Calculated properties

Calculations on ScMgAuHg in F$\bar{4}$3m with r²SCAN yield a unit cell volume (16 atoms) of 309.8 Å³. Calculations on Mg$_{12}$HgZn$_{23}$O$_{36}$ in Cm with r2SCANh yield a volume of the unit cell of 1706 Å³ and a number of atoms in the cell of 144. With PET-OMat-S (machine-learned potential), we obtain for LuScCu2Si2 in P-6m2 a unit cell volume of 200.3 Å³ and a number of formula units Z of 2. Calculations on ZnMn2Se4 in Fd-3m with GGA-PBEsol yield a cell volume (Z = 8) of 1143 Å³. With GGA-PBEsol, we obtain for WB$_2$ in R$\bar{3}$m a cell volume V (hexagonal axes) of 84.94 Å³ and a number of formula units Z of 3. With MACE-MPA-0 (machine-learned potential), we obtain for TiSiO4 in I-4 a unit-cell volume (12 atoms) of 231.6 Å³. Calculations on Li3LaMoN4 in I222 with r²SCAN yield a cell volume of 217.8 Å³, a number of formula units Z of 2 and a volume per atom of 12.10 Å³. With r²SCAN, we obtain for MgInSn$_4$ in Pmmm a unit cell volume of 157.0 Å³, a number of atoms in the cell of 6 and a volume per atom of 26.17 Å³. With PET-OMat-S (machine-learned potential), we obtain for In$_4$Al$_3$NAs$_6$ in R3m a unit-cell volume (hexagonal axes) of 1046 Å³ and a number of formula units Z of 3. Calculations on Cu in Fm-3m with r²SCAN yield a unit cell volume of 45.71 Å³ and a number of atoms in the cell of 4. Calculations on MgGeSb$_2$ in I$\bar{4}$2d with r²SCAN yield a unit-cell volume (16 atoms) of 503.1 Å³ and a volume per atom of 31.44 Å³. With r²SCAN, we obtain for PbGe3 in R3m a volume of the unit cell (hexagonal axes) of 654.5 Å³ and a number of atoms in the cell of 24. With GGA-PBEsol, we obtain for RbWF$_6$ in R$\bar{3}$ a unit-cell volume (hexagonal axes) of 401.3 Å³, a number of atoms in the cell of 24 and a volume per atom of 16.72 Å³. With SOGGA, we obtain for Sc5Sb4Se in I4/m a unit cell volume (20 atoms) of 465.9 Å³. With GGA-PBEsol, we obtain for Nb$_2$RuCo$_3$ in P6$_3$/mmc a volume of the conventional unit cell of 155.1 Å³ and a number of formula units Z of 2. With PET-OMat-S (machine-learned potential), we obtain for MoSiGe in P3$_2$12 a unit cell volume (Z = 3) of 130.2 Å³ and a volume per atom of 14.47 Å³. Calculations on HfZrCN in P4/mmm with PET-MAD-S 1.6 (machine-learned potential) yield a volume of the conventional unit cell of 49.39 Å³ and a number of atoms in the cell of 4. Calculations on Co$_5$Ga$_6$ in Immm with r²SCAN yield a unit-cell volume (Z = 2) of 272.8 Å³ and a volume per atom of 12.40 Å³. With r2SCAN+rVV10, we obtain for GaAl6As7 in I-4m2 a cell volume V (Z = 2) of 635.5 Å³. With DFT-LDA, we obtain for GeBiSbTe4 in R3m a cell volume V (hexagonal axes, Z = 3) of 639.7 Å³ and a volume per atom of 30.46 Å³. Calculations on Fe$_3$Co$_4$ in P4/mmm with r²SCAN yield a unit cell volume (Z = 2) of 159.0 Å³. With GGA-PBEsol, we obtain for InSn in P4/mmm a unit cell volume of 52.29 Å³ and a number of formula units Z of 1. With MACE-MPA-0 (machine-learned potential), we obtain for Ca$_3$Ir$_2$Au in P4/mmm a volume of the unit cell (Z = 1) of 128.0 Å³. Calculations on SrCa$_3$S$_4$ in R$\bar{3}$m with HSEsol yield a cell volume V (hexagonal axes) of 564.2 Å³ and a number of formula units Z of 3. With r²SCAN, we obtain for Ag$_2$Zn$_2$SiO$_5$ in P6$_3$ a volume of the unit cell of 789.0 Å³ and a number of formula units Z of 6. Calculations on Ag$_2$AuIn in P4/mmm with r²SCAN yield a cell volume (Z = 1) of 73.58 Å³ and a volume per atom of 18.39 Å³. With r2SCAN+rVV10, we obtain for monoclinic WO$_2$ a unit cell volume of 132.2 Å³ and a number of atoms in the cell of 12. With PET-OMat-S (machine-learned potential), we obtain for La4SnS3 in I4/mmm a cell volume V of 450.4 Å³ and a number of formula units Z of 2. With SevenNet-l3i5 (machine-learned potential), we obtain for L12 Ni$_3$Pt a unit cell volume (4 atoms) of 48.60 Å³ and a volume per atom of 12.15 Å³. Calculations on Nb$_4$GeSe$_8$ in F$\bar{4}$3m with GGA-PBEsol yield a cell volume of 1124 Å³, a number of atoms in the cell of 52 and a volume per atom of 21.62 Å³. Calculations on IrCo$_3$Si$_4$ in R3 with MACE-MPA-0 (machine-learned potential) yield a volume of the conventional unit cell (hexagonal axes, Z = 3) of 275.2 Å³. With r2SCAN+rVV10, we obtain for GeV2S4Se2 in P-3m1 a conventional cell volume of 174.6 Å³, a number of formula units Z of 1 and a volume per atom of 19.40 Å³.